First-principles data

Cu₈Co (I4/mmm), using the Cu₈Al cell parameters / PBEsol+DMFT / electronic heat capacity coefficient 55.665 mJ/(mol K²)
Hf₂VSnS₈ (P2/m) / PBEsol+DMFT / electronic heat capacity coefficient 33.22 mJ/(mol K²)